First-principles data

At the GGA-PBEsol level, an O self-interstitial in Ba₄La₂Cu₅TaO₁₄ in P4/mbm shows a binding energy for single-O insertion of 1.00 eV, a ΔV on adding one O atom of -3.1 Å^3, a change in total magnetization of the cell upon insertion of one O atom of -0.59 Bohr magnetons and an absolute value of the volume change upon addition of a single oxygen atom of 3.1 Å^3.